Task: estimate the r2SCAN+U result for Cs3GaNb4W4O24 in P1, no. 1.
Answer: volume of the unit cell (Z = 2) 1136 Å³

Task: estimate the r2SCAN+rVV10 result for Ba3Bi2 in R-3c, no. 167.
Answer: volume of the unit cell (hexagonal axes) 1597 Å³ and number of formula units Z 6

Task: estimate the r²SCAN result for LaNi2Ga3 in P6/mmm.
Answer: volume of the unit cell 98.76 Å³ and number of formula units Z 1

Q: What does r²SCAN give for Cr2MnGe in I-4m2, no. 119?
A: The volume of the unit cell (8 atoms) is 109.8 Å³.

Task: estimate the r²SCAN result for AlB2-type YB2 in P6/mmm.
Answer: volume of the unit cell 36.45 Å³ and number of atoms in the cell 3

Q: What does MS-PBEl give for Mg2Ir3Ga in R-3m?
A: The volume of the unit cell (hexagonal axes, 18 atoms) is 288.1 Å³.

Task: estimate the GGA-PBEsol result for InAlSe3 in R3c, no. 161.
Answer: volume of the unit cell (hexagonal axes) 680.2 Å³, number of formula units Z 6 and volume per atom 22.67 Å³

Q: What does vdW-DF-cx give for Nb2CP2 in C2/m?
A: The volume of the unit cell is 138.3 Å³, the number of atoms in the cell is 10 and the volume per atom is 13.83 Å³.

Task: estimate the r²SCAN result for Ca2Au2Al3 in C2/m, no. 12.
Answer: volume of the unit cell (Z = 2) 292.9 Å³ and volume per atom 20.92 Å³

Q: What does r2SCAN+U give for brannerite-type ZnV2O6?
A: The volume of the unit cell is 199.8 Å³ and the number of formula units Z is 2.

Q: What does r²SCAN give for NbV3Cu8 in C2/m?
A: The volume of the unit cell (24 atoms) is 298.4 Å³ and the volume per atom is 12.43 Å³.

Task: estimate the r²SCAN result for La6AlGe2 in Immm.
Answer: volume of the unit cell (36 atoms) 1125 Å³